DFT results

Mo4Pd3Pt (space group Fmm2) / MACE-MPA-0 (machine-learned potential) / cell volume V 487.3 Å³ / number of formula units Z 4
Ba2OTe (space group P4/nmm) / PBEsol / cell volume V (8 atoms) 247.5 Å³
Ti3Ag (space group Pm-3n) / PET-MAD-S 1.6 (machine-learned potential) / cell volume V (8 atoms) 133.7 Å³
CsAg(NO3)2 (space group C2/m) / r2SCAN+rVV10 / cell volume V (40 atoms) 596.0 Å³
Sc4GaN5 (space group Immm) / HSE06 / cell volume V 219.0 Å³ / number of atoms in the cell 20 / volume per atom 10.95 Å³
Ca2HfNbSe6 (space group P4/mmm) / PBEsol / cell volume V (Z = 1) 260.2 Å³
hR24-WB3 (space group R-3m) / r²SCAN / cell volume V (hexagonal axes) 219.4 Å³ / number of atoms in the cell 24
SnGe (space group P63/mmc) / r²SCAN / cell volume V 96.45 Å³ / number of formula units Z 2 / volume per atom 24.11 Å³
ScZrPd2 (space group Fm-3m) / r²SCAN / cell volume V 292.5 Å³ / number of formula units Z 4 / volume per atom 18.28 Å³
Zr2CoGa (space group P21/m) / PBEsol / cell volume V 139.8 Å³ / number of formula units Z 2 / volume per atom 17.47 Å³
skutterudite CoAs3 / revPBE / cell volume V (32 atoms) 573.4 Å³
Pt2B (space group P63/mmc) / PBEsol / cell volume V (6 atoms) 75.30 Å³
BC2N (space group Pmm2) / PBE+D3 / cell volume V (4 atoms) 23.51 Å³
W4Mo (space group Fmmm) / PBE / cell volume V (20 atoms) 321.9 Å³
Cs2Ag2HfSeS3 (space group P1) / MACE-MPA-0 (machine-learned potential) / cell volume V (9 atoms) 281.6 Å³ / volume per atom 31.28 Å³
hexagonal Ni2In (space group P63/mmc) / PBEsol / cell volume V (6 atoms) 80.76 Å³
TbNiZn (space group Cmcm) / r²SCAN / cell volume V (12 atoms) 220.1 Å³
YBiIrO5 (space group P-1) / HSE06+D3 / cell volume V (32 atoms) 405.8 Å³ / volume per atom 12.68 Å³
CdPtIn (space group F-43m) / PBEsol / cell volume V 255.9 Å³ / number of atoms in the cell 12
Au2Ga2Se3S (space group Fmm2) / r²SCAN / cell volume V (32 atoms) 1032 Å³
NbO2F (space group Imma) / PET-OMAD-S (machine-learned potential) / cell volume V (Z = 4) 243.0 Å³
HfMo7 (space group C2/m) / r²SCAN / cell volume V (Z = 2) 258.2 Å³ / volume per atom 16.14 Å³
Ni3ZrO5 (space group P3) / r2SCAN+U / cell volume V (Z = 3) 283.5 Å³
Ga3Sn (space group Cmcm) / r²SCAN / cell volume V 328.2 Å³ / number of atoms in the cell 16